| Crystal | Symmetry | System | Theory | Remark | Result | measured |
|---|---|---|---|---|---|---|
| MoAl5 | P6322, no. 182 | at 300 K | r²SCAN | metallic, and in good metals electrons carry most of the heat; the lattice part leaves out scattering by electrons, so may be too high | carrier thermal conductivity at room temperature according to the Wiedemann–Franz law 62 W/m-K; lattice thermal conductivity κ_L 12 W/m-K; lattice contribution to thermal conductivity in the isotopically pure limit 12 W/m-K; κ_L at 100 nm grain size 8.3 W/m-K; lattice thermal diffusivity (D_lat) 5.1 mm²/s; volumetric heat capacity at constant volume 2.39 MJ/(m³ K); heat-capacity-weighted anharmonic phonon linewidth as a percentage of frequency 0.76 | - |
| DyCo2B2 | I4/mmm, no. 139 | - | r²SCAN | metallic, and in good metals electrons carry most of the heat | carrier thermal conductivity at room temperature according to the Wiedemann–Franz law 60 W/m-K; bulk modulus divided by modulus of rigidity 1.36; longitudinal speed of sound 6.02 km s⁻¹; transverse speed of sound 3.67 km s⁻¹; average sound velocity 4.05 km s⁻¹; θ_D 532 K; amorphous limit of the lattice thermal conductivity 1.4 W/m-K | - |
| RuIrGe2 | Pmc21, no. 26 | - | r²SCAN | metallic, and in good metals electrons carry most of the heat | carrier thermal conductivity at room temperature according to the Wiedemann–Franz law 12 W/m-K; bulk modulus divided by modulus of rigidity 2.13; longitudinal speed of sound 5.24 km s⁻¹; transverse speed of sound 2.82 km s⁻¹; average sound velocity 3.15 km s⁻¹; θ_D 381 K; amorphous limit of the lattice thermal conductivity 1.0 W/m-K | - |
| Fe5Si | P-3m1, no. 164 | - | r²SCAN | metallic, and in good metals electrons carry most of the heat | electronic thermal conductivity at room temperature from the Wiedemann–Franz law (PBEsol) 35 W/m-K; bulk modulus divided by modulus of rigidity 3.61; longitudinal speed of sound 5.71 km s⁻¹; transverse speed of sound 2.57 km s⁻¹; average sound velocity 2.90 km s⁻¹; θ_D 383 K; amorphous limit of the lattice thermal conductivity 1.2 W/m-K | - |
| Zr2Nb2Pd | I4/mmm, no. 139 | - | r²SCAN | metallic, and in good metals electrons carry most of the heat | carrier thermal conductivity at room temperature according to the Wiedemann–Franz law 25 W/m-K; bulk modulus divided by modulus of rigidity 3.10; longitudinal speed of sound 5.00 km s⁻¹; transverse speed of sound 2.37 km s⁻¹; average sound velocity 2.67 km s⁻¹; θ_D 297 K; amorphous limit of the lattice thermal conductivity 0.76 W/m-K | - |
| SrRh4As2 | P42/mnm, no. 136 | - | r²SCAN | metallic, and in good metals electrons carry most of the heat | carrier thermal conductivity at room temperature according to the Wiedemann–Franz law 29 W/m-K; bulk modulus divided by modulus of rigidity 2.52; longitudinal speed of sound 5.19 km s⁻¹; transverse speed of sound 2.64 km s⁻¹; average sound velocity 2.96 km s⁻¹; θ_D 345 K; amorphous limit of the lattice thermal conductivity 0.89 W/m-K | - |
| CoPt8 | I4/mmm, no. 139 | - | r²SCAN | metallic, and in good metals electrons carry most of the heat | electronic thermal conductivity at room temperature from the Wiedemann–Franz law (PBEsol) 74 W/m-K; bulk modulus divided by modulus of rigidity 3.00; longitudinal speed of sound 4.33 km s⁻¹; transverse speed of sound 2.08 km s⁻¹; average sound velocity 2.34 km s⁻¹; θ_D 283 K; amorphous limit of the lattice thermal conductivity 0.78 W/m-K | - |
| AuGa2 | Fm-3m, no. 225 | - | r²SCAN | metallic, and in good metals electrons carry most of the heat | carrier thermal conductivity at room temperature according to the Wiedemann–Franz law 71 W/m-K; bulk modulus divided by modulus of rigidity 4.67; longitudinal speed of sound 3.40 km s⁻¹; transverse speed of sound 1.39 km s⁻¹; average sound velocity 1.57 km s⁻¹; θ_D 176 K; amorphous limit of the lattice thermal conductivity 0.48 W/m-K | Debye temperature = 140 K (from 197Au recoil-free fraction, Mössbauer recoil-free fraction) |
| α-V3S | - | at 300 K | r²SCAN | metallic, and in good metals electrons carry most of the heat; the lattice part leaves out scattering by electrons, so may be too high | carrier thermal conductivity at room temperature according to the Wiedemann–Franz law 3.9 W/m-K; lattice thermal conductivity κ_L in the a direction 9.9 W/m-K; lattice thermal conductivity along [010] 9.9 W/m-K; lattice thermal conductivity along the c axis 12 W/m-K | - |
| ZrCuSn2 | P4/nmm | - | r²SCAN | metallic, and in good metals electrons carry most of the heat | carrier thermal conductivity at room temperature according to the Wiedemann–Franz law 25 W/m-K; bulk modulus divided by modulus of rigidity 2.16; longitudinal speed of sound 4.49 km s⁻¹; transverse speed of sound 2.40 km s⁻¹; average sound velocity 2.68 km s⁻¹; θ_D 294 K; amorphous limit of the lattice thermal conductivity 0.70 W/m-K | - |
| VNi2Al3 | P4/mmm, no. 123 | - | r²SCAN | metallic, and in good metals electrons carry most of the heat | electronic thermal conductivity at room temperature from the Wiedemann–Franz law (PBEsol) 46 W/m-K; bulk modulus divided by modulus of rigidity 1.67; longitudinal speed of sound 6.92 km s⁻¹; transverse speed of sound 3.99 km s⁻¹; average sound velocity 4.43 km s⁻¹; θ_D 565 K; amorphous limit of the lattice thermal conductivity 1.5 W/m-K | - |
| La3Ag2Zn2Si4 | Immm, no. 71 | - | r²SCAN | metallic, and in good metals electrons carry most of the heat | carrier thermal conductivity at room temperature according to the Wiedemann–Franz law 13 W/m-K; bulk modulus divided by modulus of rigidity 1.43; longitudinal speed of sound 5.13 km s⁻¹; transverse speed of sound 3.09 km s⁻¹; average sound velocity 3.41 km s⁻¹; θ_D 367 K; amorphous limit of the lattice thermal conductivity 0.82 W/m-K | - |
| Sc2TeSe | P63/mmc, no. 194 | - | r²SCAN | metallic, and in good metals electrons carry most of the heat | carrier thermal conductivity at room temperature according to the Wiedemann–Franz law 19 W/m-K; bulk modulus divided by modulus of rigidity 1.83; longitudinal speed of sound 5.01 km s⁻¹; transverse speed of sound 2.82 km s⁻¹; average sound velocity 3.13 km s⁻¹; θ_D 330 K; amorphous limit of the lattice thermal conductivity 0.74 W/m-K | - |
| EuZn2Ge2 | P4/nmm, no. 129 | - | r²SCAN | metallic, and in good metals electrons carry most of the heat | electronic thermal conductivity at room temperature from the Wiedemann–Franz law (PBEsol) 28 W/m-K; bulk modulus divided by modulus of rigidity 2.05; longitudinal speed of sound 3.98 km s⁻¹; transverse speed of sound 2.16 km s⁻¹; average sound velocity 2.41 km s⁻¹; θ_D 267 K; amorphous limit of the lattice thermal conductivity 0.64 W/m-K | - |
| Pd2Sn | Pnma | at 300 K | r²SCAN | metallic, and in good metals electrons carry most of the heat; the lattice part leaves out scattering by electrons, so may be too high | carrier thermal conductivity at room temperature according to the Wiedemann–Franz law 38 W/m-K; lattice thermal conductivity κ_L 1.0 W/m-K; lattice contribution to thermal conductivity in the isotopically pure limit 1.0 W/m-K; κ_L at 100 nm grain size 0.92 W/m-K; lattice thermal diffusivity (D_lat) 0.42 mm²/s; volumetric heat capacity at constant volume 2.39 MJ/(m³ K); heat-capacity-weighted anharmonic phonon linewidth as a percentage of frequency 5.8 | - |
| HfTiMoZn | P4mm | - | r²SCAN | metallic, and in good metals electrons carry most of the heat | carrier thermal conductivity at room temperature according to the Wiedemann–Franz law 22 W/m-K; bulk modulus divided by modulus of rigidity 3.14; longitudinal speed of sound 4.49 km s⁻¹; transverse speed of sound 2.12 km s⁻¹; average sound velocity 2.39 km s⁻¹; θ_D 277 K; amorphous limit of the lattice thermal conductivity 0.74 W/m-K | - |
| B2 RhAl | Pm-3m, no. 221 | - | r²SCAN | metallic, and in good metals electrons carry most of the heat | carrier thermal conductivity at room temperature according to the Wiedemann–Franz law 170 W/m-K; bulk modulus divided by modulus of rigidity 1.84; longitudinal speed of sound 6.75 km s⁻¹; transverse speed of sound 3.79 km s⁻¹; average sound velocity 4.22 km s⁻¹; θ_D 531 K; amorphous limit of the lattice thermal conductivity 1.4 W/m-K | - |
| CaHfPt2 | P4/mmm, no. 123 | - | r²SCAN | metallic, and in good metals electrons carry most of the heat | carrier thermal conductivity at room temperature according to the Wiedemann–Franz law 51 W/m-K; bulk modulus divided by modulus of rigidity 2.48; longitudinal speed of sound 3.61 km s⁻¹; transverse speed of sound 1.85 km s⁻¹; average sound velocity 2.07 km s⁻¹; θ_D 227 K; amorphous limit of the lattice thermal conductivity 0.55 W/m-K | - |
| TbCd3 | P63/mmc, no. 194 | - | r²SCAN | metallic, and in good metals electrons carry most of the heat | carrier thermal conductivity at room temperature according to the Wiedemann–Franz law 26 W/m-K; bulk modulus divided by modulus of rigidity 3.10; longitudinal speed of sound 3.22 km s⁻¹; transverse speed of sound 1.53 km s⁻¹; average sound velocity 1.72 km s⁻¹; θ_D 180 K; amorphous limit of the lattice thermal conductivity 0.43 W/m-K | - |
| Y2RuIrIn | Imm2, no. 44 | - | r²SCAN | metallic, and in good metals electrons carry most of the heat | carrier thermal conductivity at room temperature according to the Wiedemann–Franz law 17 W/m-K; bulk modulus divided by modulus of rigidity 3.11; longitudinal speed of sound 4.26 km s⁻¹; transverse speed of sound 2.02 km s⁻¹; average sound velocity 2.27 km s⁻¹; θ_D 243 K; amorphous limit of the lattice thermal conductivity 0.60 W/m-K | - |
| CaLa2InN | P4/mmm, no. 123 | - | r2SCAN+rVV10 | metallic, and in good metals electrons carry most of the heat | electronic thermal conductivity at room temperature from the Wiedemann–Franz law (PBEsol) 9.4 W/m-K; bulk modulus divided by modulus of rigidity 1.45; longitudinal speed of sound 4.74 km s⁻¹; transverse speed of sound 2.84 km s⁻¹; average sound velocity 3.14 km s⁻¹; θ_D 316 K; amorphous limit of the lattice thermal conductivity 0.66 W/m-K | - |
| Y2RuPd | P4/mmm, no. 123 | - | r²SCAN | metallic, and in good metals electrons carry most of the heat | carrier thermal conductivity at room temperature according to the Wiedemann–Franz law 67 W/m-K; bulk modulus divided by modulus of rigidity 2.36; longitudinal speed of sound 4.62 km s⁻¹; transverse speed of sound 2.40 km s⁻¹; average sound velocity 2.69 km s⁻¹; θ_D 293 K; amorphous limit of the lattice thermal conductivity 0.70 W/m-K | - |
| α-Ti | P63/mmc, no. 194 | at 300 K | r²SCAN | metallic, and in good metals electrons carry most of the heat; the lattice part leaves out scattering by electrons, so may be too high | carrier thermal conductivity at room temperature according to the Wiedemann–Franz law 16 W/m-K; lattice thermal conductivity κ_L in the a direction 15 W/m-K; lattice thermal conductivity along [010] 15 W/m-K; lattice thermal conductivity along the c axis 17 W/m-K | thermal conductivity = 21.9 W/(m K) (hexagonal, 298 K), thermal conductivity = 21.9 W/(m K) (hcp) |
| Zr3AlN | Cmcm | at 300 K | r²SCAN | metallic, and in good metals electrons carry most of the heat; the lattice part leaves out scattering by electrons, so may be too high | carrier thermal conductivity at room temperature according to the Wiedemann–Franz law 23 W/m-K; lattice thermal conductivity κ_L 16 W/m-K; lattice contribution to thermal conductivity in the isotopically pure limit 17 W/m-K; κ_L at 100 nm grain size 8.8 W/m-K; lattice thermal diffusivity (D_lat) 7.7 mm²/s; volumetric heat capacity at constant volume 2.06 MJ/(m³ K); heat-capacity-weighted anharmonic phonon linewidth as a percentage of frequency 0.43 | - |
| epsilon-ZrH2 | - | - | r²SCAN | metallic, and in good metals electrons carry most of the heat | carrier thermal conductivity at room temperature according to the Wiedemann–Franz law 48 W/m-K; bulk modulus divided by modulus of rigidity 5.17; longitudinal speed of sound 5.56 km s⁻¹; transverse speed of sound 2.18 km s⁻¹; average sound velocity 2.47 km s⁻¹; θ_D 352 K; amorphous limit of the lattice thermal conductivity 1.3 W/m-K | - |
| HoIrSn | P-62m, no. 189 | - | r²SCAN | metallic, and in good metals electrons carry most of the heat | carrier thermal conductivity at room temperature according to the Wiedemann–Franz law 13 W/m-K; bulk modulus divided by modulus of rigidity 2.85; longitudinal speed of sound 3.92 km s⁻¹; transverse speed of sound 1.92 km s⁻¹; average sound velocity 2.15 km s⁻¹; θ_D 233 K; amorphous limit of the lattice thermal conductivity 0.57 W/m-K | - |
| Fe2MnSi | Fm-3m | - | r²SCAN | metallic, and in good metals electrons carry most of the heat | electronic thermal conductivity at room temperature from the Wiedemann–Franz law (PBEsol) 8.1 W/m-K; bulk modulus divided by modulus of rigidity 1.61; longitudinal speed of sound 7.37 km s⁻¹; transverse speed of sound 4.30 km s⁻¹; average sound velocity 4.77 km s⁻¹; θ_D 642 K; amorphous limit of the lattice thermal conductivity 1.8 W/m-K | - |
| Y2Pd2Al | C2/c, no. 15 | - | r²SCAN | metallic, and in good metals electrons carry most of the heat | carrier thermal conductivity at room temperature according to the Wiedemann–Franz law 14 W/m-K; bulk modulus divided by modulus of rigidity 3.05; longitudinal speed of sound 4.59 km s⁻¹; transverse speed of sound 2.19 km s⁻¹; average sound velocity 2.47 km s⁻¹; θ_D 267 K; amorphous limit of the lattice thermal conductivity 0.66 W/m-K | - |
| MgNiP | Pnma, no. 62 | - | r²SCAN | metallic, and in good metals electrons carry most of the heat | carrier thermal conductivity at room temperature according to the Wiedemann–Franz law 23 W/m-K; bulk modulus divided by modulus of rigidity 2.13; longitudinal speed of sound 6.67 km s⁻¹; transverse speed of sound 3.58 km s⁻¹; average sound velocity 4.00 km s⁻¹; θ_D 501 K; amorphous limit of the lattice thermal conductivity 1.4 W/m-K | - |
| LaIrAl5 | P4/mmm | - | r²SCAN | metallic, and in good metals electrons carry most of the heat | carrier thermal conductivity at room temperature according to the Wiedemann–Franz law 53 W/m-K; bulk modulus divided by modulus of rigidity 1.36; longitudinal speed of sound 5.78 km s⁻¹; transverse speed of sound 3.52 km s⁻¹; average sound velocity 3.89 km s⁻¹; θ_D 431 K; amorphous limit of the lattice thermal conductivity 0.99 W/m-K | - |
| Ti6PdAs2 | P-62m, no. 189 | - | r²SCAN | metallic, and in good metals electrons carry most of the heat | carrier thermal conductivity at room temperature according to the Wiedemann–Franz law 12 W/m-K; bulk modulus divided by modulus of rigidity 1.97; longitudinal speed of sound 6.30 km s⁻¹; transverse speed of sound 3.47 km s⁻¹; average sound velocity 3.86 km s⁻¹; θ_D 455 K; amorphous limit of the lattice thermal conductivity 1.1 W/m-K | - |
| Sc2ZrAlN | P4/mmm | - | r²SCAN | metallic, and in good metals electrons carry most of the heat | carrier thermal conductivity at room temperature according to the Wiedemann–Franz law 28 W/m-K; bulk modulus divided by modulus of rigidity 1.40; longitudinal speed of sound 7.64 km s⁻¹; transverse speed of sound 4.63 km s⁻¹; average sound velocity 5.11 km s⁻¹; θ_D 590 K; amorphous limit of the lattice thermal conductivity 1.4 W/m-K | - |